crystal & space group & functional & result \\
\hline
SrNi3Ge2 & P63/mmc & r2SCAN & unit cell volume 198.8 Å³; number of formula units Z 2 \\
Sc3Ir & Pnma & r2SCAN & volume of the conventional unit cell (Z = 4) 342.2 Å³ \\
VTaS₅ & No. 107 & SevenNet-l3i5 (machine-learned potential) & conventional cell volume 446.1 Å³; number of atoms in the cell 14; volume per atom 31.87 Å³ \\
Al₅InP₆ & No. 157 & MACE-MPA-0+D3(BJ) (machine-learned potential) & unit cell volume (12 atoms) 253.2 Å³ \\
B₃N₂P & No. 119 & GAM & unit cell volume (Z = 2) 92.41 Å³ \\
Bi₃Se₄ & No. 166 & PBE+D3(BJ) & volume of the conventional unit cell (hexagonal axes) 591.9 Å³; number of atoms in the cell 21 \\
V6As & Cmmm & PBEsol & volume of the unit cell (14 atoms) 185.6 Å³ \\
CoIr2 & P-3m1 & r2SCAN & conventional cell volume (3 atoms) 39.84 Å³; volume per atom 13.28 Å³ \\
Hf3SSe2Te3 & R3 & BEEF-vdW & volume of the conventional unit cell (hexagonal axes) 802.8 Å³; number of formula units Z 3 \\
CdPb₂I₆ & No. 162 & rev-vdW-DF2 & volume of the unit cell 369.2 Å³; number of atoms in the cell 9; volume per atom 41.02 Å³ \\
MgSeO₄ & No. 82 & r2SCAN & unit cell volume (12 atoms) 221.5 Å³ \\
AlGa3P2Bi2 & C2 & PBEsol & cell volume V 402.7 Å³; number of formula units Z 2; volume per atom 25.17 Å³ \\
Al₇P₄Sb₃ & No. 146 & PBEsol & unit cell volume (hexagonal axes, 42 atoms) 1000 Å³ \\
PdPtCa₂ & No. 225 & r2SCAN & unit cell volume (Z = 4) 336.3 Å³; volume per atom 21.02 Å³ \\
Pb₂NbHf₃C₂ & No. 156 & r2SCAN & volume of the unit cell (Z = 1) 141.0 Å³; volume per atom 17.63 Å³ \\
NiPdCo₃ & No. 63 & PBEsol & volume of the conventional unit cell 228.0 Å³; number of formula units Z 4; volume per atom 11.40 Å³ \\